DFT results

## Tl2MnUCl8 in P2/m
r²SCAN+U+rVV10 results
net magnetic moment μ: 0.58 μB/atom